Calculated properties

## Ga3FeLa (space group Pm-3m)
r2SCAN meta-GGA results
volume of the conventional unit cell (5 atoms): 98.45 Å³

## GaNiMg (space group I4mm)
DFT (PBEsol) results
volume of the conventional unit cell (6 atoms): 86.09 Å³
volume per atom: 14.35 Å³

## Ga3PAs2 (space group Cmc21)
DFT (PBEsol) results
volume of the conventional unit cell: 522.1 Å³
number of atoms in the cell: 24
volume per atom: 21.75 Å³

## ordered MgSe0.5Te0.5 (space group P4/mmm)
r2SCAN meta-GGA results
volume of the conventional unit cell (4 atoms): 93.84 Å³